r2SCAN meta-GGA run on ScTi2Co3 (P4/mmm, no. 123) finished: cell volume V (6 atoms) = 81.69 Å³
optB88-vdW run on CaScB4 (P6/mmm, no. 191) finished: cell volume V (Z = 1) = 66.25 Å³, volume per atom = 11.04 Å³
CHGNet 0.3.0 (machine-learned potential) run on B2 RuAl (Pm-3m, no. 221) finished: cell volume V (2 atoms) = 26.96 Å³
vdW-DF3-opt2 run on TlBiCl6 (C2/m, no. 12) finished: cell volume V (Z = 2) = 453.0 Å³
DFT (PBEsol) run on In3GaAl2Sb6 (P-4m2, no. 115) finished: cell volume V (Z = 1) = 380.6 Å³
DFT (PBEsol) run on ZrCr5MoP4 (Amm2, no. 38) finished: cell volume V = 278.3 Å³, number of formula units Z = 2
r2SCAN meta-GGA run on CdZnGeSe4 (I-4, no. 82) finished: cell volume V = 372.0 Å³, number of formula units Z = 2
HSE06 hybrid DFT run on Pb3Nb2O8 (R-3m, no. 166) finished: cell volume V (hexagonal axes) = 636.4 Å³, number of atoms in the cell = 39
r2SCAN+rVV10 run on CsSn2Br5 (I4/mcm, no. 140) finished: cell volume V (Z = 4) = 1079 Å³
DFT (PBE) run on 2H-SiGe finished: cell volume V (4 atoms) = 87.54 Å³
HSE06 hybrid DFT run on La6Te4SO (C2/m, no. 12) finished: cell volume V = 695.4 Å³, number of atoms in the cell = 24
r2SCAN+U run on Y3Bi5O12 (P212121) finished: cell volume V (Z = 4) = 1302 Å³
SOGGA run on Pd4Au3In2 (C2/m, no. 12) finished: cell volume V (18 atoms) = 291.6 Å³
PET-OMAD-S (machine-learned potential) run on ZrVN2 (P-6m2, no. 187) finished: cell volume V = 48.07 Å³, number of formula units Z = 1
rVV10 run on NbPt2S2Se4 (P3m1, no. 156) finished: cell volume V (Z = 1) = 196.6 Å³
r2SCAN+D3 run on double perovskite Ba2ZnWO6 finished: cell volume V (40 atoms) = 531.6 Å³
DFT (PBEsol) run on Ba2NH (P-3m1, no. 164) finished: cell volume V = 87.47 Å³, number of formula units Z = 1
r2SCAN meta-GGA run on PdSbO4 (I41md, no. 109) finished: cell volume V = 277.4 Å³, number of atoms in the cell = 24
MS2 run on HfTaN (P3m1, no. 156) finished: cell volume V (Z = 1) = 42.32 Å³, volume per atom = 14.11 Å³
DFT (PBEsol) run on ThTaC2 (Pnma, no. 62) finished: cell volume V (Z = 4) = 233.4 Å³, volume per atom = 14.59 Å³
r2SCAN meta-GGA run on Mg2Cd2HgS5 (Cm, no. 8) finished: cell volume V = 487.2 Å³, number of formula units Z = 2
PET-OMat-S (machine-learned potential) run on CdZnSeTe (P3m1, no. 156) finished: cell volume V = 118.9 Å³, number of formula units Z = 1, volume per atom = 29.72 Å³
r2SCAN meta-GGA run on ZnAlF5 (C2/c) finished: cell volume V (28 atoms) = 315.3 Å³
HSE06 hybrid DFT run on AgGaSnSe4 (Imma) finished: cell volume V (Z = 4) = 684.5 Å³
rev-vdW-DF2 run on Sn3S3Se2Te (P3m1) finished: cell volume V (9 atoms) = 229.6 Å³
r2SCAN meta-GGA run on Ti3HfC4 (Cmmm, no. 65) finished: cell volume V (16 atoms) = 172.4 Å³
PET-OMat-S (machine-learned potential) run on HfMoN2 (P-6m2) finished: cell volume V = 43.70 Å³, number of formula units Z = 1
DFT-LDA run on GaAl2N2As (Imm2, no. 44) finished: cell volume V (12 atoms) = 161.1 Å³
MACE-MPA-0+D3(BJ) (machine-learned potential) run on SnSiO4 (P63, no. 173) finished: cell volume V = 228.5 Å³, number of formula units Z = 2
r2SCAN meta-GGA run on CsLiO (P21/c, no. 14) finished: cell volume V = 244.6 Å³, number of formula units Z = 4, volume per atom = 20.38 Å³
PET-MAD-S 1.6 (machine-learned potential) run on ZrNbV4Ir2 (Pm, no. 6) finished: cell volume V (8 atoms) = 122.0 Å³
r2SCAN+rVV10 run on AcCuCl4 (I41/a, no. 88) finished: cell volume V = 605.5 Å³, number of atoms in the cell = 24